Computed values

Calculations on Zn3(AsO4)2 (No. 14) (gap: HSE06, wavelength: 589, thickness: 500) with r2SCAN with independent particles and HSE06's gap, at long wavelengths yield a long-wave refractive index by independent particles of 1.722 and a long-wave birefringence by independent particles of 0.035.